Crystal	Symmetry	Functional	Result
α-WB	-	hybrid DFT (HSE06)	cell volume (16 atoms) 164.2 Å³
LuGaO₃	#148	SevenNet-0 (machine-learned potential)	cell volume (hexagonal axes) 354.2 Å³; number of atoms in the cell 30
Pt2Ni2CuRu3	Fmmm	PET-OMat-S (machine-learned potential)	cell volume (Z = 4) 427.5 Å³
Zn3P2S8	P-4n2	BEEF-vdW	cell volume (Z = 2) 582.7 Å³; volume per atom 22.41 Å³
Bi₂Ir	#162	DFT (r2SCAN)	cell volume (9 atoms) 234.4 Å³
Ag₃Al	#221	DFT (PBEsol)	cell volume 64.82 Å³; number of atoms in the cell 4
AuLuSrTe₃	#63	r2SCAN+rVV10	cell volume 706.6 Å³; number of atoms in the cell 24
WSSe	#164	rev-vdW-DF2	cell volume 117.2 Å³; number of atoms in the cell 6
InAuSTe	#8	PET-OMat-S (machine-learned potential)	cell volume 241.3 Å³; number of atoms in the cell 8
Cu₄YBa₂O₈ (Y124)	-	r2SCAN0	cell volume 402.9 Å³; number of formula units Z 2
TiCrGd₂O₆	#14	r2SCAN+U	cell volume (20 atoms) 231.4 Å³
Ta₃I₄Cl₃	#205	rev-vdW-DF2	cell volume (80 atoms) 2311 Å³
MnHoPS	#62	r2SCAN+rVV10	cell volume (32 atoms) 693.1 Å³
Zr₃Si₇C₇N₃	#156	DFT (PBE)	cell volume 221.6 Å³; number of formula units Z 1; volume per atom 11.08 Å³
RhRu₅	#189	r2SCAN+SOC	cell volume 81.15 Å³; number of atoms in the cell 6
Al₃ZnAc	#107	DFT (r2SCAN)	cell volume 215.6 Å³; number of formula units Z 2
InAuCo	#74	DFT (PBEsol)	cell volume 213.1 Å³; number of atoms in the cell 12; volume per atom 17.76 Å³
KNa2Sb	Fm-3m	DFT (PBEsol)	cell volume (Z = 4) 454.1 Å³
Mg2Cd	Cmcm	SevenNet-0 (machine-learned potential)	cell volume (12 atoms) 262.6 Å³
PbGe₃Si₂N₈	#166	DFT (PBEsol)	cell volume (hexagonal axes) 429.6 Å³; number of atoms in the cell 42
Mg₃P₂O₈	#64	DFT (r2SCAN)	cell volume (52 atoms) 507.7 Å³
MoCrN₂	#164	PET-OMat-S (machine-learned potential)	cell volume (4 atoms) 37.01 Å³
post-perovskite IrCaO₃	-	DFT (r2SCAN)	cell volume (Z = 4) 226.0 Å³
CdLaCsTe₃	#63	DFT (r2SCAN)	cell volume 984.2 Å³; number of formula units Z 4; volume per atom 41.01 Å³